O3-type NaCrS2 [R-3m], at 600 K; r²SCAN; median speed of heat-carrying phonons along the highest-κ direction 2.4 km s⁻¹; median lifetime of heat-carrying phonons along the direction of highest thermal conductivity 2.4 ps